ZnAu4LaMg2 [R-3m, No. 166] / DFT-PBEsol / volume of the unit cell (hexagonal axes, 24 atoms): 470.6 Å³
Ba2MoO5 [Pnma] / DFT-r2SCAN / volume of the unit cell (Z = 4): 488.6 Å³
cubic ScN / DFT-PBEsol / volume of the unit cell: 89.03 Å³ / number of formula units Z: 4
HfGaAlMgO6 [R3, No. 146] / DFT-HSE06 / volume of the unit cell (hexagonal axes, 30 atoms): 302.5 Å³ / volume per atom: 10.08 Å³
SnRbCsBr3I3 [C2, No. 5] / PET-OMAD-S (machine-learned potential) / volume of the unit cell (18 atoms): 694.6 Å³
RbO3Cl [R3m] / DFT (LDA) / volume of the unit cell (hexagonal axes, Z = 3): 230.7 Å³ / volume per atom: 15.38 Å³
InCuSb2S5 [Cmc21, No. 36] / DFT-r2SCAN / volume of the unit cell (Z = 4): 802.8 Å³
Cu3Sc3SiGe2 [P-62m, No. 189] / r2SCAN+D3(BJ) / volume of the unit cell (Z = 1): 139.7 Å³
zinc-blende AlP [F-43m, No. 216] / LAK / volume of the unit cell: 166.1 Å³ / number of formula units Z: 4 / volume per atom: 20.77 Å³
RuFeSrO6 [P312, No. 149] / DFT-r2SCAN / volume of the unit cell (Z = 1): 118.6 Å³
GaMnNd2O6 [P21/c, No. 14] / PBE+U / volume of the unit cell: 245.8 Å³ / number of formula units Z: 2
SrCuZnGe2 [I-4m2] / r2SCAN+SOC / volume of the unit cell: 191.6 Å³ / number of atoms in the cell: 10
CuPd2Sc [I4/mmm, No. 139] / DFT-PBEsol / volume of the unit cell: 118.6 Å³ / number of atoms in the cell: 8
CuRhHfSi2 [F222, No. 22] / DFT-PBEsol / volume of the unit cell: 286.9 Å³ / number of formula units Z: 4
Sr2Zn3CdGe2Si2 [C2] / r2SCAN+SOC / volume of the unit cell: 409.8 Å³ / number of formula units Z: 2
Ni4PtZr [F-43m, No. 216] / HISS / volume of the unit cell: 299.9 Å³ / number of formula units Z: 4